Computed values

## Cr1 Hf2 Li2 S6 (space group C2/m, No. 12)
HSE06 results
theoretical VBM–CBM gap: 1.20 eV

## Cl6 Cs1 Ge1 Sc1 (space group P312, No. 149)
r²SCAN+rVV10 results
energy above the ground-state hull: 55 meV atom⁻¹
cohesive energy per atom: 3.84 eV/atom
mass per unit volume: 2.59 g/cc

## Al3 La2 Zn5 (space group P4̄m2, No. 115)
HISS+SOC results
remark: doubtful
density of states within about 0.2 eV of the Fermi energy: 0.301 states/eV per atom

## orthorhombic aluminum tungstate
r2SCAN results
distance between the nearest tungsten and oxygen atoms: 1.77 Å
distance between the nearest aluminum and oxygen atoms: 1.86 Å

## Si2C2H3Cl5 (space group P-1)
G₀W₀@r²SCAN results
theoretical direct QP gap (G₀W₀+SOC): 8.22 eV
theoretical offset of the smallest direct gap above the band gap in G0W0 with SOC: 0.06 eV

## GdGaₓSc₁₋ₓO₃ (x = 0.125) (space group Pnma, No. 62), statistically disordered mixed crystal
r2SCAN results
alloy mixing energy E_mix: 3.3 meV atom⁻¹
symmetric Margules parameter W: 0.152 eV per shared site
net spin magnetization: 0.00 μ_B/atom
mass per unit volume: 6.81 g/cc
volume in excess of the Vegard's law prediction: 0.0 %

## Au1 Ca1 Pd1 Y1 (space group F4̄3m, No. 216)
r2SCAN results
Drude plasma frequency: 6.14 eV
Fermi velocity vF (rms): 7.55 ×10⁵ m/s
interconnect figure of merit ρλ: 10.1 ×10⁻¹⁶ Ω m²

## Pa2RhC2 (space group I4/mmm)
r2SCAN results
mean Bader atomic volume of protactinium: 17.9 Å3
mean Bader atomic volume of rhodium: 19.6 Å3
mean Bader atomic volume of carbon: 11.8 Å3

## Cs2 H6 Pt1 (space group Fm3̄m, No. 225)
r2SCAN results
theoretical VBM–CBM gap: 4.25 eV

## RbCuTe (space group P4/nmm)
the RPA on the volume (on r²SCAN's orbitals) results
volume in the random-phase approximation: 28.71 Å³/atom

## calcite-type vanadium borate, u: 8.1, double counting: following, bands: pbesol, kelvin: 600
PBEsol+DMFT at 600 K with U = 8.1 eV, paramagnetic results
Eg (DMFT, paramagnetic): 2.4 eV
largest dynamically screened local magnetic moment along a single axis in the paramagnetic phase (DMFT): 1.98 μ_B
largest equal-time local moment ⟨m_z²⟩^(1/2) from dynamical mean-field theory (DMFT): 2.14 μ_B

## ScRh on O-terminated diamond(001)
r²SCAN with HSE06 band edges results
remark: this method failed its lab check
Schottky barrier to the conduction band: 3.75 eV
Schottky barrier to the valence band: 1.54 eV